Calculated properties

SiSe in P2$_{1}$/c (temperature: 600, bands: hse06, carriers: holes, doping: 19) was studied in AMSET without the carriers' screening of phonons (r²SCAN's bands fitted to HSE06's, with spin-orbit coupling), where its polar optical phonon (POP) fraction of intrinsic hole scattering at 600 K equals 86 %, its polar optical phonon scattering rate of holes in the pure crystal at 600 K equals 160.0 per ps, its σ (p = 10¹⁹ cm⁻³, 600 K, AMSET) equals 19 S/cm and its thermoelectric power from AMSET for 10¹⁹ holes/cm³ at 600 K equals 388 uV/K.